First-principles data

Calculations on Bi2Se2S (R-3m) with r²SCAN+rVV10 yield an elastic modulus c11 of 90.4 GPa, an elastic modulus c12 of 24.8 GPa, an elastic modulus c13 of 18.9 GPa, an elastic modulus c33 of 35.6 GPa, an elastic modulus c44 of 17.0 GPa and an elastic modulus c14 of -8.8 GPa. With r²SCAN+rVV10, we obtain for the rock salt-type KBr(001)–Mo(110) interface (remark: this method failed a lab check: a work of adhesion's change between two substrates) a reversible work per unit area to separate the interface into two free surfaces of 0.470 J/m^2, a work of adhesion (lesser of the work of separation and twice the metal surface energy) of 0.471 J/m^2 and an angle of contact of 149 °.